Task: estimate the r²SCAN+U result for AgNiIrF6 (P-31c) (at 600 K).
Answer: median mean free path of heat carriers 3.8 nm, median vg of heat-carrying phonons 1.7 km/s and median heat-carrier lifetime 2.4 ps

Q: What does DFT-r2SCAN give for Cu3Mn3Te8 (R-3m)?
A: The net magnetization is 0.72 μ_B/atom.

Q: What does HSE06 + SOC give for electrons in the conduction band of Ag2ZnSnTe2S2 (Fmm2)?
A: The absolute Seebeck coefficient S(T = 900 K) at doping level N = 1e+18 cm⁻³ is -59 uV/K, the absolute Seebeck coefficient S(T = 900 K) at doping level N = 1e+19 cm⁻³ is -132 uV/K and the absolute Seebeck coefficient S(T = 900 K) at doping level N = 1e+20 cm⁻³ is -136 uV/K.

Q: What does r²SCAN+rVV10 give for D03 Fe3Al(100) on top of cubic CoO(100) (remark: this method failed a lab check: work of separation)?
A: The work of separation is 3.56 J m-2.